[r2SCAN] MnSbS2Br [C2/m], -2% isotropic strain within the (001) plane: maximum distance from Sb to its first-shell neighbors = 3.000 Å, strain component in the direction normal to (001) = 1.696 %